With r2SCAN, we obtain for FeCo4Ni7 in P-1, triclinic a V/N of 10.7 Å³ per atom. With DD-r2SCANH, we obtain for InAl5As3P3 in P3m1, trigonal (biaxially strained by -2% in the (0001) plane) a computed minimum vertical band gap of 2.296 eV. Calculations on HfZr3Sn2C2 in P3m1, trigonal with r2SCAN yield a formation enthalpy of -0.87 eV per atom. Calculations on WNi3Cu2 in P21/m, monoclinic with r2SCAN yield a V/N of 11.6 Å³ per atom. Calculations on CoMnP4O12 in C2/c, monoclinic with r2SCAN+U yield a density of states effective mass for electrons of 21 mₑ, an effective density of states at the conduction band edge at 300 K of 2.4e+21 cm⁻³, a separation between the lowest conduction band and the next one of the same spin of 0.00 eV, a hole density-of-states effective mass of 17 mₑ, an effective density of states in the valence band at 300 K of 1.8e+21 cm⁻³ and an energy separation to the next valence band of the same spin of 0.00 eV. Calculations on BaZrSe2S in P4/mmm with r2SCAN+rVV10 shifted to the HSE06 gap yield a refractive index perpendicular to the c axis at 589 nm of 3.43 and a real part of the refractive index for E ∥ c at 589 nm of 3.25. With r2SCAN+rVV10, we obtain for Sr3AsP2 in P-62m, hexagonal a modulus of elasticity in shear of 27.9 GPa, a tensile modulus of 70.0 GPa, a Poisson ratio of 0.25, a ρ_calc of 3.81 g/cc, a bulk modulus (K) of 47.5 GPa and a Ranganathan–Ostoja-Starzewski anisotropy index of 0.04. Calculations on ZrFeAs in Pnma with r2SCAN yield a principal EFG component Vzz at the As site of 6.56 ×10²¹ V/m², an arsenic electric field gradient (EFG) asymmetry parameter of 0.13, an absolute value of eQV_zz/h at the arsenic nucleus of 49.3 MHz and a highest As NQR frequency of 24.7 MHz. With r2SCAN, we obtain for LaHfCu10 in Pmmm, orthorhombic an Im ε_inter at ħω = 0.5 eV of 102, an Im ε_inter at ħω = 0.75 eV of 63, an Im ε_inter at ħω = 1 eV of 38, an Im ε_inter at ħω = 1.25 eV of 23, an Im ε_inter at ħω = 1.5 eV of 15 and an Im ε_inter at ħω = 2 eV of 12. With r2SCAN, we obtain for dilithium metasilicate in Cmc21, orthorhombic a distance between the nearest silicon and oxygen atoms of 1.59 Å and a distance between the nearest lithium and oxygen atoms of 1.92 Å. With r2SCAN, we obtain for Ta2V3Ge in P63/mmc, hexagonal a modulus of elasticity in shear of 70.4 GPa, a tensile modulus of 189 GPa, a Poisson ratio of 0.34, a ρ_calc of 10.9 g/cc, a bulk modulus (K) of 196 GPa and a Ranganathan–Ostoja-Starzewski anisotropy index of 0.16. With r2SCAN+rVV10, we obtain for Li4MgBr6 in Cc a 4p-projected electron count per Br site in the occupied bands of 5.7 and a normalized first moment of the occupied Br 4p projected density of states about the VBM of -1.16 eV. With r2SCAN, we obtain for Zr2BS in P63/mmc, hexagonal an absolute value of eQV_zz/h at the boron nucleus of 0.153 MHz, a highest B NQR frequency of 0.076 MHz, a principal EFG component Vzz at the S site of 1.10 ×10²¹ V/m², a sulfur electric field gradient (EFG) asymmetry parameter of 0.00, an absolute value of eQV_zz/h at the sulfur nucleus of 1.85 MHz and a highest S NQR frequency of 0.924 MHz. With r2SCAN+U, we obtain for Tl3BaMn2F9 in P-3m1, trigonal an electron eff. mass (ab plane) of 0.57 mₑ and a me* along c of 0.55 mₑ. Calculations on PdAu5Bi4 in I4, tetragonal with r2SCAN yield a bulk modulus K of 84 GPa. Calculations on AgInZrS4 in Imma, orthorhombic with r2SCAN yield a principal EFG component Vzz at the Zr site of 2.05 ×10²¹ V/m², a zirconium electric field gradient (EFG) asymmetry parameter of 0.65, an absolute value of eQV_zz/h at the zirconium nucleus of 8.73 MHz and a highest Zr NQR frequency of 2.45 MHz. With HISS, we obtain for ScAgGa in Cmcm, orthorhombic a density of states within about 0.4 eV of the Fermi energy of 0.428 states/eV per atom. With r2SCAN, we obtain for ZrCuAu2 in Pmmn, orthorhombic a bulk modulus K of 154 GPa. With r2SCAN, we obtain for NdOs4B4 in P42/n, tetragonal a DOS at the Fermi level (SOC included) of 0.68 per eV per atom. With r2SCAN+U, we obtain for AlW2MoO8 in P2/c, monoclinic a hydrostatic pressure coefficient of the energy gap of -5.9 meV/GPa, a computed volume deformation potential of the band gap aV of 1.26 eV, a computed volume deformation potential of the minimum direct band gap of 0.45 eV, a logarithmic volume derivative of the magnetic moment of 0.43 and a bulk modulus (K) of 215 GPa. With r2SCAN, we obtain for B2 TiCo in Pm-3m a 3d-projected electron count per Ti site in the occupied bands of 2.9, a barycentre of the filled part of the Ti 3d band referenced to the Fermi energy of -2.36 eV, a 3d-projected electron count per Co site in the occupied bands of 7.8 and a barycentre of the filled part of the Co 3d band referenced to the Fermi energy of -2.66 eV. With r2SCAN, we obtain for AgPN2 in I-42d, tetragonal an electronic dielectric constant of 5.52, an ionic dielectric constant of 5.63, a refractive index of 2.35, a birefringence of 0.057, a below-gap reflectance of 0.162 and an electronic polarizability of 6.33 Å³ per formula unit. With r2SCAN, we obtain for Yb7Au3 in P63mc, hexagonal a partial DOS of Yb 5d states at EF per eV and Yb atom of 0.56, a partial DOS of Yb 4f states at EF per eV and Yb atom of 0.44 and a partial DOS of Au 5d states at EF per eV and Au atom of 0.053. Calculations on Y2ZnTe4 in Pnma, orthorhombic with r2SCAN shifted to the HSE06 gap + SOC yield a computed absorption threshold measured from the band-gap energy of 0.69 eV, a threshold energy for direct absorption of 10 per micrometer of 2.50 eV, a direct contribution to the absorption coefficient at 589 nm of 1.2 per μm and a photovoltaic efficiency limit of a 0.5 μm film from direct optical transitions of 15.4 %. With r2SCAN, we obtain for Rh4PdPt3 in C2/m, monoclinic an average QTAIM charge of Rh of 0.16 e, an average QTAIM charge of Pd of 0.01 e and an average QTAIM charge of Pt of -0.21 e. Calculations on Y2MgPd in P4/mmm with r2SCAN yield a 4d-projected electron count per Y site in the occupied bands of 2.2, a barycentre of the filled part of the Y 4d band referenced to the Fermi energy of -1.72 eV, a 4d-projected electron count per Pd site in the occupied bands of 9.3 and a barycentre of the filled part of the Pd 4d band referenced to the Fermi energy of -3.38 eV. Calculations on Ge on (110) Si with Zn substitution for either Ge or Si at the interface (2D concentration of 1.59×10¹⁴ atoms per cm²) with HSE06 yield an interface segregation energy E_seg with respect to bulk Si of -0.92 eV, an interface segregation energy E_seg with respect to bulk Ge of 0.10 eV and an E(impurity in Ge) − E(impurity in Si) of -1.02 eV. Calculations on Li2PtIn in F-43m, cubic with PBEsol yield a total magnetic moment per atom of 0.00 μB/atom. Calculations on VRh4Pt3 in I4/mmm, tetragonal with r2SCAN yield an ωp of 5.16 eV, a root mean square (RMS) electron velocity on the Fermi surface of 4.77 ×10⁵ m/s, an electrical resistivity times electron MFP of 9.41 ×10⁻¹⁶ Ω m², a minimum plasma frequency of 3.80 eV, a highest plasma frequency ωp in any direction of 5.73 eV and a resistivity × MFP along the best axis of 7.90 ×10⁻¹⁶ Ω m². With r2SCAN, we obtain for Nb5Si3N in P63/mcm a free-carrier plasma energy without interband screening of 3.44 eV, a minimum unscreened plasma energy over polarizations of 3.05 eV, a lowest plasmon energy of 20.46 eV, a negative of the ratio of the real to the imaginary part of the permittivity at 633 nm of 0.07, a solar absorptance of an opaque sample of 41 % and a daylight transmittance of a 10 nm film of 24 %. With r2SCAN, we obtain for ZrIrPdIn in F-43m, cubic a 4d-projected electron count per Zr site in the occupied bands of 2.9, a barycentre of the filled part of the Zr 4d band referenced to the Fermi energy of -3.12 eV, a 5d-projected electron count per Ir site in the occupied bands of 8.1, a barycentre of the filled part of the Ir 5d band referenced to the Fermi energy of -2.87 eV, a 4d-projected electron count per Pd site in the occupied bands of 9.3 and a barycentre of the filled part of the Pd 4d band referenced to the Fermi energy of -3.67 eV. Calculations on glassy SnZnInOx (Sn:Zn:In = 62:30:8) with r2SCAN with HSE06's shift (remark: a learned potential made the glass) yield a refractive index at a wavelength of 633 nm of 2.079.